Calculated properties

formula  space group  method  unscreened free-electron (Drude) plasma energy [eV]  smallest principal Drude plasma energy ħω_p [eV]  first (lowest) plasmon energy [eV]  Q_LSP (−ε′/ε″) at 633 nm  αs (opaque sample) [%]  T_lum (film thickness 10 nm) [%]
AuAlSn  C2/m  r²SCAN  6.07  4.91  13.31  0.56  27  12
ScIrAl2  Cmcm  r²SCAN  4.40  3.92  17.69  0.16  42  29